Computed values

Calculations on PtZrSSe3 (space group P3m1) with DFT-LDA yield a formation energy of -0.96 eV/atom. With r2SCAN+DMFT at 600 K with no U on the anions, we obtain for Cu3MnMg2Sb3 (space group Imm2) (double counting: following, bands: r2scan, kelvin: 600) a resistivity's change with a tenth of the assumed scattering rate of 87 %. With r2SCAN+rVV10, we obtain for Ge and Te on each other's sites in GeTe (space group R-3m) (charge: 0) an energy to exchange two nearby atoms of 1.58 eV. With r2SCAN meta-GGA, we obtain for ZnRuLa2C (space group P4/mmm) a mean Bader basin volume (La) of 23.1 Å³, a mean Bader basin volume (Ru) of 25.0 Å³, a mean Bader basin volume (Zn) of 27.2 Å³ and a mean Bader basin volume (C) of 12.6 Å³.